orthorhombic VRhIr [Cmcm, no. 63] by DFT-r2SCAN -> lightness (L*) 85, colour parameter a* 0.00, CIE 1976 b* coordinate -2, CIELAB chroma C* 2
tetragonal Sr2Y2Sn2O [I4/mmm, no. 139] by DFT-r2SCAN -> formation enthalpy -1.58 eV/atom